Computed values

We ran r²SCAN on VNiAu (I4mm) and found that its total magnetic moment is 0.00 μB/formula unit.
We ran r2SCAN+rVV10 on Pd2Hg (Immm, no. 71) and found that its total spin moment per formula unit is 0.00 μB.
When CsMo20Sb8P16 (P-6m2) is calculated with r2SCAN+rVV10, the net magnetic moment is 0.00 μB/formula unit.
When NaFeF4 (P-3) is calculated with r²SCAN, the net moment per formula unit is 0.00 μB.
We ran r²SCAN on SmPd5Zn2 (I4/mmm, no. 139) (remark: 4f moments left out) and found that its total magnetic moment is 0.00 μB per formula unit.
When CoAu2Pd (P4/mmm, no. 123) is calculated with TASK (remark: another spin order may be lower), the magnetic moment per formula unit is 2.17 μB.
When ZnTa2N4 (Pnma) is calculated with r²SCAN, the net magnetic moment per formula unit is 0.00 μB.
We ran r2SCAN+rVV10 on InNpBr4 (C2/c, no. 15) and found that its magnetic moment is 4.00 μB/formula unit.